{"compound": "Sr(OH)2·H2O", "space_group": "Pmc21", "system": "(010) surface", "method": "r2SCAN+rVV10", "surface ionisation energy [eV]": 6.0}
{"compound": "monoclinic aluminum niobate", "system": "aluminum-site silicon (SiAl), growth conditions most conducive to defect formation", "method": "r2SCAN with HSE06 band edges", "remark": "further charges may be stable", "E_form at the VBM (q = +1) [eV]": -2.44}
{"compound": "MgMo2O4 (magnesium molybdenum oxide)", "space_group": "No. 227", "system": "u: 4.3, double counting: following, bands: r2scan, kelvin: 600", "method": "r2SCAN+DMFT at 600 K with U = 4.3 eV, paramagnetic", "largest long-lived local moment along one axis in paramagnetic DMFT [μB]": 2.56, "highest DMFT-calculated instantaneous local moment along the quantization axis [μB]": 2.77}
{"compound": "InAlO3 (indium aluminum oxide)", "space_group": "No. 160", "method": "GGA-PBEsol", "volume [Å³ per atom]": 11}
{"compound": "Cu2ScInO4", "space_group": "P-3m1", "system": "at 300 K", "method": "r²SCAN", "50% thermal conductivity accumulation frequency [cm-1]": 59, "90% thermal conductivity accumulation frequency [cm-1]": 173}
{"compound": "TiGeMoO6", "space_group": "No. 163", "method": "r2SCAN+U", "elastic tensor component C11 [GPa]": 393, "elastic tensor component C12 [GPa]": 204, "elastic tensor component C13 [GPa]": 167, "elastic tensor component C33 [GPa]": 306, "elastic tensor component C44 [GPa]": 73.4, "elastic tensor component C15 [GPa]": -17.6}
{"compound": "tetracyanoethylene", "space_group": "No. 215", "method": "r2SCAN+D3(BJ)", "heat of formation [eV per atom]": 0.3}
{"compound": "TlCuHfS3 (thallium copper hafnium sulfide)", "space_group": "No. 63", "method": "r2SCAN shifted to the HSE06 gap", "refractive index along the a axis at 589 nm": 3.19, "real part of the refractive index for E ∥ b at 589 nm": 3.06, "refractive index nc at 589 nm": 3.41}
{"compound": "Ba2Sr2Se3Te", "space_group": "No. 139", "method": "r²SCAN", "compression modulus [GPa]": 38}
{"compound": "Ba7Ir2O13 (barium iridium oxide)", "space_group": "No. 5", "method": "HSE", "calculated electronic band gap [eV]": 1.9}
{"compound": "Pna21 BiInO3(110) on I41/amd Mg2NF(001)", "method": "r2SCAN+rVV10 with HSE06 band edges", "VBM of BiInO3 relative to Mg2NF [eV]": -1.27}
{"compound": "ZnPS3", "space_group": "No. 148", "method": "DFT-LDA", "volume [Å³ per atom]": 18}
{"compound": "CdNbO3F", "space_group": "No. 11", "method": "r²SCAN", "closest Nb–O contact distance [Å]": 1.76, "closest Nb–F contact distance [Å]": 2.13, "closest Cd–O contact distance [Å]": 2.15}
{"compound": "intermetallic SrPt2SnBi", "space_group": "No. 11", "method": "r2SCAN+rVV10", "unscreened free-carrier plasma energy ħω_p [eV]": 3.84, "smallest principal Drude plasma energy ħω_p [eV]": 2.52, "energy of the lowest plasmon mode [eV]": 11.80, "negative of the ratio of the real to the imaginary part of the permittivity at 633 nm": 0.40, "solar-weighted absorptance of an optically thick sample [%]": 40, "daylight transmittance of a 10 nm film [%]": 34}
{"compound": "Mg2RhGeSi", "space_group": "No. 12", "method": "r²SCAN", "shear modulus [GPa]": 45.7, "Young's modulus (Y) [GPa]": 118, "Poisson coefficient": 0.30, "ρ [g/cc]": 4.91, "bulk modulus (K) [GPa]": 95.8, "A^U": 0.43}
{"compound": "Ba2AsSe3Br", "space_group": "No. 62", "system": "selenium-site nitrogen (NSe), Wyckoff 8d, x = 0.21, y = 0.0, z = 0.42", "method": "r2SCAN+rVV10 with HSE06 band edges", "(+1/0) CTL above the VBM [eV]": 0.11, "(+1/0) CTL below the CBM [eV]": 2.48, "(0/-1) CTL above the VBM [eV]": 0.94, "(0/-1) CTL below the CBM [eV]": 1.65}